r2SCAN+rVV10 run on MgGa2SiN4 in #31 finished: unit-cell volume = 174.7 Å³, number of formula units Z = 2, volume per atom = 10.92 Å³
GGA-PBEsol run on ordered AlP0.25As0.5Sb0.25 in #160 finished: volume of the conventional unit cell (hexagonal axes, 24 atoms) = 570.6 Å³, volume per atom = 23.78 Å³
r²SCAN run on Ir2Ni4In2C in #123 finished: unit-cell volume (9 atoms) = 116.1 Å³, volume per atom = 12.90 Å³
r²SCAN run on Pt4Ni3PdAu4Al4 in #107 finished: unit cell volume (Z = 2) = 460.2 Å³
AM05 run on K2Sn2S5 in C2/c finished: unit cell volume = 974.5 Å³, number of atoms in the cell = 36, volume per atom = 27.07 Å³
r2SCAN+rVV10 run on Y2NBr2 in #164 finished: conventional cell volume = 111.3 Å³, number of formula units Z = 1
r2SCAN+rVV10 run on monoclinic AlNbO4 in #12 finished: volume of the unit cell = 280.6 Å³, number of formula units Z = 4
HSE run on ordered Ba0.5Sr0.5I2 in #166 finished: conventional cell volume (hexagonal axes, 18 atoms) = 818.1 Å³
HSE run on Ba8Sb3AsH4 in #107 finished: unit cell volume (Z = 2) = 998.9 Å³
rev-vdW-DF2 run on ordered W0.25Mo0.75Te2 in #25 finished: unit cell volume = 304.6 Å³, number of atoms in the cell = 12
r²SCAN run on IrPd2Ni3Si3 in Amm2 finished: cell volume = 223.9 Å³, number of atoms in the cell = 18, volume per atom = 12.44 Å³
AM05 run on HfPbGe2O8 in C2/m finished: unit-cell volume (24 atoms) = 274.7 Å³, volume per atom = 11.44 Å³
GGA-PBE run on Sc2Rh5GaB2 in P4/mbm finished: conventional cell volume (Z = 2) = 267.2 Å³
r2SCAN+rVV10 run on Rb2Te2 in #55 finished: cell volume (8 atoms) = 308.7 Å³
GGA-PBE run on hexagonal ZnSe finished: conventional cell volume = 94.64 Å³, number of formula units Z = 2
PET-OMAD-S (machine-learned potential) run on La2PSe in #123 finished: unit cell volume = 108.5 Å³, number of atoms in the cell = 4, volume per atom = 27.13 Å³
HSE run on CdO in #186 finished: conventional cell volume (Z = 4) = 132.3 Å³
GGA-PBEsol run on ScFe6Ge4 in #166 (remark: not the ground state) finished: conventional cell volume (hexagonal axes, Z = 3) = 416.7 Å³
r²SCAN run on Li4Ti11B6O12 in P321 finished: unit cell volume (Z = 2) = 584.1 Å³
GGA-PBE run on SrAg2Si2 in #139 finished: volume of the unit cell = 205.1 Å³, number of formula units Z = 2, volume per atom = 20.51 Å³
r2SCAN+rVV10 run on PbGdCuSe3 in #63 finished: unit-cell volume = 579.8 Å³, number of formula units Z = 4
EAM (force field) run on A15 Zr3Au in Pm-3n finished: conventional cell volume (8 atoms) = 183.9 Å³
optB86b-vdW run on LiHf2N3 in C2/m finished: volume of the unit cell = 271.9 Å³, number of atoms in the cell = 24
r²SCAN run on CaMg2FeH8 in P-3m1 finished: unit cell volume = 104.8 Å³, number of atoms in the cell = 12
r²SCAN run on Ag6S2Se in I4/mmm finished: unit cell volume = 368.0 Å³, number of formula units Z = 2
r²SCAN run on UAsSe in #129 finished: cell volume V (Z = 2) = 138.5 Å³
r2SCAN+D4 run on C6N4Cl4 in C2/m finished: volume of the unit cell (Z = 2) = 450.0 Å³
HSE run on Cu3FeGaRh3O9 in #156 finished: unit cell volume = 193.1 Å³, number of formula units Z = 1
r²SCAN run on MnPd7 in #187 finished: conventional cell volume (Z = 1) = 120.0 Å³
PET-OMat-S (machine-learned potential) run on LaRuPbSi in #11 finished: unit cell volume (Z = 2) = 181.8 Å³
r²SCAN run on Ba3Sr2In2Se6 in R-3m finished: cell volume (hexagonal axes, Z = 3) = 1326 Å³, volume per atom = 34.01 Å³
HISS run on ZrPt in #51 finished: volume of the unit cell (4 atoms) = 71.87 Å³